Calculated properties

According to PBEsol+SOC, hexagonal NbZrAs₂ (P6₃mc, hexagonal) has a theoretical band gap Eg of 0.00 eV.
At the DFT-r2SCAN level, Y2Pd2Al (C2/c) shows a C44 of 28.6 GPa, a C55 of 37.2 GPa, a C66 of 40.6 GPa, a C15 of -11.1 GPa, a C25 of 8.6 GPa and a C35 of -3.7 GPa.
According to DFT-r2SCAN, monoclinic ZnAg₃La₆ (P2₁/m, monoclinic) has a DOS at the Fermi level of 0.96 per eV per atom.
According to G0W0 from r2SCAN, cubic ordered Hf₀.₇₅Zr₀.₂₅N (Pm3̄m, cubic) has a G0W0 electron lifetime at 2 eV of 7.4 fs, an electron IMFP at 2 eV (G0W0) of 6.7 nm, an electron IMFP at 5 eV (G0W0) of 1.2 nm, a G0W0 quasiparticle lifetime of holes 2 eV below the Fermi level of 6.8 fs and a hole IMFP at 2 eV (G0W0) of 6.78 nm.
At the PET-OMat-S (machine-learned potential) level, tetragonal GaHg₂AuS₄ (I4̄2m, tetragonal) shows a heat of formation of -0.25 eV per atom.
According to r2SCAN+rVV10, La3BiS2 (P-3m1) has an orbital-resolved DOS at EF for La 5d (eV⁻¹ per La atom) of 0.60, an orbital-resolved DOS at EF for La 4f (eV⁻¹ per La atom) of 0.14, an orbital-resolved DOS at EF for Bi 6s (eV⁻¹ per Bi atom) of 0.002, an orbital-resolved DOS at EF for Bi 6p (eV⁻¹ per Bi atom) of 0.10 and an orbital-resolved DOS at EF for S 3p (eV⁻¹ per S atom) of 0.055.
At the DFT-r2SCAN level, tetragonal Ti₃Ho₂Si₄ (P4₁2₁2, tetragonal) shows a Ho 5d orbital occupancy per atom of 2.4, an EF-referenced center of mass of the occupied Ho 5d partial DOS of -2.46 eV, a Ti 3d orbital occupancy per atom of 2.9, an EF-referenced center of mass of the occupied Ti 3d partial DOS of -1.48 eV, a Si 3p orbital occupancy per atom of 3.1 and an EF-referenced center of mass of the occupied Si 3p partial DOS of -2.76 eV.
At the r2SCAN+rVV10 level, rhombohedral NdRbTe₂ (R3̄m, rhombohedral) shows a nearest-neighbour bond length d(Nd–Te) of 3.19 Å and a nearest-neighbour bond length d(Rb–Te) of 3.63 Å.
According to r2SCAN with HSE06 band edges, a Na substitutional on K (NaK) in beta-potassium carbonate (lattice site 4a (0 0 0), growth environment most favourable for its incorporation) has a midgap formation energy of -0.04 eV.
At the r2SCAN+rVV10 level, triclinic AuHgF₅ (P1̄, triclinic) shows an energy above the ground-state hull of 22 meV atom⁻¹, an E_coh of 2.68 eV per atom, a ρ of 8.68 g/cm³ and an energy of formation including the spin-orbit interaction of -1.400 eV per atom.
At the DFT-r2SCAN level, Ba4Rh3O10 (P21/c) shows a mean Bader atomic volume of barium of 23.0 Å³, a mean Bader atomic volume of rhodium of 10.7 Å³ and a mean Bader atomic volume of oxygen of 13.0 Å³.
At the r2SCAN+rVV10 level, rhombohedral ordered GeTe₀.₂₅Se₀.₇₅ (R3m, rhombohedral) shows a C11 of 95.4 GPa, a C12 of 25.8 GPa, a C13 of 26.9 GPa, a C33 of 31.6 GPa, a C44 of 34.0 GPa and a C14 of 21.3 GPa.
At the DFT-r2SCAN level, monoclinic InPd₄Nb (C2/m, monoclinic) shows a shear modulus of 53.2 GPa, a modulus of elasticity in tension of 145 GPa, a Poisson's ratio of 0.36, a ρ of 10.9 g/cm³, a bulk modulus of elasticity of 172 GPa and an elastic anisotropy (universal index) of 1.6.
At the DFT-r2SCAN level, orthorhombic InSr₂GeS₅ (Cmc2₁, orthorhombic) shows a DOS at the Fermi level of 0.060 per eV per atom.
According to r2SCAN+rVV10 with HSE06 band edges, a P substitutional on Mo (PMo) in 2H-molybdenum disulfide (P6₃/mmc, hexagonal) (in the growth regime where the defect forms most readily) has a formation energy at the VBM for charge state +1 of 3.13 eV, a formation energy at the VBM for charge state 0 of 3.07 eV, a formation energy at the VBM for charge state -1 of 3.54 eV, a formation energy at the VBM for charge state -2 of 5.06 eV and a formation energy at the VBM for charge state -3 of 7.09 eV.
At the r2SCAN+rVV10 level, triclinic C₃₄H₂₆O₄ (P1̄, triclinic) shows an energy separation between the two highest valence bands of 0.44 eV.
At the r2SCAN+U+rVV10 shifted to the HSE06 gap level, In2CrSnBr6 (P-1) shows a static refractive index n(0) of 2.22, a high-frequency dielectric constant of 4.91, a refractive index at 589 nm of 2.34, a long-wavelength Δn of 0.083, a birefringence at 589 nm of 0.110 and an absorption threshold for vertical transitions at α = 1 μm⁻¹ of 2.87 eV.
According to DFT-r2SCAN, NbNiB (Cmcm) has a ρ of 8.10 g/cm³, a decomposition energy (negative if stable) of 22 meV atom⁻¹ and an electronic DOS g(EF) of 0.41 per eV per atom.
According to MS-B86bl, orthorhombic Fe₂AlV (F222, orthorhombic) (remark: doubtful) has a net magnetization of 0.49 μB/atom.
According to r2SCAN+D3(BJ), cubic carbon ditelluride (Pa3̄, cubic) (P = 6 GPa) (remark: without LO-TO splitting) has a highest-frequency Γ mode without LO–TO splitting of 1100 cm-1.
According to r2SCAN, against HSE06's band edges, the N interstitial (Nᵢ) in orthorhombic SnZnCu₂Se₂S₂ (Fmm2, orthorhombic) has an EC − ED of 0.62 eV and a depth of the defect's deepest level from the nearer band edge of 0.21 eV.
According to DFT-r2SCAN, La2Pd3Zn (Fmmm) has an ε2 at 3 eV excluding the intraband (Drude) term of 13 and an ε2 at 5 eV excluding the intraband (Drude) term of 5.7.
At the r2SCAN+rVV10 level, orthorhombic TlBaRb₂As₂ (Pmc2₁, orthorhombic) shows a heat of formation of -0.70 eV per atom.
At the HSE06 with spin–orbit coupling level, negative charge carriers (e⁻) in HP-bismuth oxide shows a S (600 K, doping 1e+18 cm⁻³) of -454 μV/K, a S (600 K, doping 1e+19 cm⁻³) of -260 μV/K, a S (600 K, doping 1e+20 cm⁻³) of -102 μV/K and a S (600 K, doping 1e+21 cm⁻³) of -62 μV/K.
According to DFT-r2SCAN, tetragonal Zn₂Cu₄Sc (I4/mmm, tetragonal) has a DOS at the Fermi level of 0.50 per eV per atom.
According to MACE-MPA-0+D3(BJ) (machine-learned potential), cubic TaGaBa₂O₆ (Fm3̄m, cubic) (remark: without LO-TO splitting) has a highest-frequency Γ mode without LO–TO splitting of 764 cm-1.
At the DFT-r2SCAN level, orthorhombic InMg₅La₆ (Cmmm, orthorhombic) shows an electric field gradient Vzz at In of -1.49 ×10²¹ V/m², an EFG asymmetry (In) of 0.05, an In quadrupolar coupling constant CQ (absolute value) of 27.8 MHz and a highest pure quadrupole resonance frequency of indium of 4.63 MHz.
At the HSE06 with spin–orbit coupling level, electrons in Pb3TiO6 (Cmc21) shows a S (900 K, doping 1e+18 cm⁻³) of -608 μV/K, a S (900 K, doping 1e+19 cm⁻³) of -411 μV/K, a S (900 K, doping 1e+20 cm⁻³) of -222 μV/K and a S (900 K, doping 1e+21 cm⁻³) of -69 μV/K.
At the DFT-r2SCAN level, triclinic Ir₃O₇ (P1̄, triclinic) (remark: the magnetic order is undecided) shows a net magnetization of 0.06 μB/atom.
According to DFT-r2SCAN, cubic Fe₃Mn (Pm3̄n, cubic) has an optical absorption per unit volume of a small spherical particle in water between 400 and 700 nm of 12 μm²/μm³ and an optical absorption per unit volume of a small spherical particle in water between 700 and 1350 nm of 2.6 μm²/μm³.
At the DFT-r2SCAN level, TiZn (Pmma) shows a mean Bader atomic volume of titanium of 12.5 Å³ and a mean Bader atomic volume of zinc of 18.5 Å³.
At the DFT-r2SCAN level, orthorhombic Zn₂BaAs₂ shows a ρ of 5.99 g/cm³, a decomposition energy (negative if stable) of -113 meV atom⁻¹ and an E_coh of 2.98 eV per atom.